Calculated properties

AlTe [P63/mmc] | rev-vdW-DF2 | unit cell volume (4 atoms): 101.4 Å³ | volume per atom: 25.34 Å³
Sr2CuZn [R3m] | HISS | unit cell volume (hexagonal axes, Z = 3): 409.6 Å³
NiCoPt2 [Cmmm] | DFT (PBEsol) | unit cell volume: 103.1 Å³ | number of atoms in the cell: 8 | volume per atom: 12.89 Å³
Er4AlS2 [Cmcm] | r2SCAN meta-GGA | unit cell volume: 654.9 Å³ | number of atoms in the cell: 28
InAl2P3 [P3m1] | PET-MAD-S 1.6 (machine-learned potential) | unit cell volume (6 atoms): 133.1 Å³ | volume per atom: 22.18 Å³
IrNi2AgAl4 [P4/mmm] | DFT-LDA | unit cell volume: 103.5 Å³ | number of atoms in the cell: 8
VSeBr [Pmmn] | r2SCAN meta-GGA | unit cell volume: 150.9 Å³ | number of formula units Z: 2
M-YTaO4 | r2SCAN meta-GGA | unit cell volume: 294.2 Å³ | number of atoms in the cell: 24
Mo3Te [Fm-3m] | PET-OMat-S (machine-learned potential) | unit cell volume: 270.0 Å³ | number of formula units Z: 4 | volume per atom: 16.88 Å³
NbO [P4/nmm] | PET-OMat-S (machine-learned potential) | unit cell volume: 47.14 Å³ | number of formula units Z: 2 | volume per atom: 11.79 Å³
Ca5YbO6 [C2/m] | r2SCAN meta-GGA | unit cell volume: 330.7 Å³ | number of formula units Z: 2
Si3C2 [Cm] | DFT (PBE) | unit cell volume (20 atoms): 240.2 Å³ | volume per atom: 12.01 Å³
PtB [R-3m] | r2SCAN meta-GGA | unit cell volume (hexagonal axes, Z = 6): 139.7 Å³
ZnBe3Te4 [I-42m] | r²SCAN+rVV10 | unit cell volume (16 atoms): 379.7 Å³ | volume per atom: 23.73 Å³
Ti2InN [C2/m] | DFT (PBEsol) | unit cell volume (8 atoms): 112.5 Å³
Au2InAlS2Se2 [C2] | HSE06 hybrid DFT | unit cell volume: 408.3 Å³ | number of formula units Z: 2
TiTaGaC [P-3m1] | optB88-vdW (remark: doubtful: the cell isn't fully relaxed) | unit cell volume: 112.6 Å³ | number of formula units Z: 2
Zr2N2Se [P63/mmc] | r2SCAN meta-GGA | unit cell volume: 153.2 Å³ | number of formula units Z: 2 | volume per atom: 15.32 Å³
LiCuInAlTe4 [I-4] | PET-OMAD-S+D3(BJ) (machine-learned potential) | unit cell volume (16 atoms): 449.5 Å³ | volume per atom: 28.09 Å³
MoZn2 [P63/mmc] | DFT (PBEsol) | unit cell volume (Z = 4): 161.6 Å³
CsRb3Au7Sn2 [R3m] | DFT (PBEsol) | unit cell volume (hexagonal axes, Z = 3): 1169 Å³ | volume per atom: 29.99 Å³
Na2Ga2STe3 [P3m1] | r²SCAN+D3(BJ) | unit cell volume (8 atoms): 246.9 Å³ | volume per atom: 30.87 Å³
Zn4TeSe3 [R-3m] | r²SCAN+D3(BJ) | unit cell volume (hexagonal axes): 1159 Å³ | number of atoms in the cell: 48
Zn3TlInSe6 [R3] | BEEF-vdW | unit cell volume (hexagonal axes, Z = 3): 907.9 Å³